Calculated properties

When YMn4Sn8 intermetallic (space group No. 139) is calculated with DFT (PBE), the unit cell volume (Z = 2) is 571.7 Å³. We ran r2SCAN meta-GGA on V6SiAs (space group Pm-3) and found that its volume of the conventional unit cell is 103.4 Å³ and its number of atoms in the cell is 8. When CsCl-type HfN (space group Pm-3m) is calculated with r2SCAN meta-GGA, the volume of the conventional unit cell is 22.06 Å³, the number of atoms in the cell is 2 and the volume per atom is 11.03 Å³. We ran DFT (PBEsol) on PdSeS (space group No. 29) and found that its volume of the unit cell (Z = 4) is 238.6 Å³. When Ba2SnBi2 intermetallic (space group No. 127) is calculated with DFT (PBEsol), the unit-cell volume (Z = 2) is 364.6 Å³. We ran r2SCAN meta-GGA on Ga2AlBN4 (space group P-42m) and found that its unit-cell volume is 76.68 Å³, its number of atoms in the cell is 8 and its volume per atom is 9.585 Å³. We ran r2SCAN+rVV10 on CaLaPt2Si4 (space group Amm2) and found that its unit-cell volume is 304.6 Å³ and its number of formula units Z is 2. When SrBi2O6 (strontium bismuth oxide) (space group No. 162) is calculated with BLYP, the conventional cell volume (9 atoms) is 156.9 Å³. We ran SG4 on hafnium tritelluride (HfTe3) (space group No. 129) and found that its unit cell volume (8 atoms) is 212.6 Å³. We ran r2SCAN+D3(BJ)-ATM on lithium oxide (Li2O) (space group No. 136) and found that its unit cell volume is 54.99 Å³ and its number of atoms in the cell is 6. We ran r2SCAN meta-GGA on La2Ir2Si (space group C2/c) and found that its unit cell volume is 434.6 Å³ and its number of atoms in the cell is 20. We ran OFR2 on VCuAl intermetallic (space group No. 129) and found that its unit cell volume (Z = 2) is 78.53 Å³.